SrCa2O3 (P-3m1) was studied in r2SCAN, where its m_h* (Fröhlich model) equals 1.5 mₑ and its electron effective mass in the Fröhlich model equals 0.59 mₑ.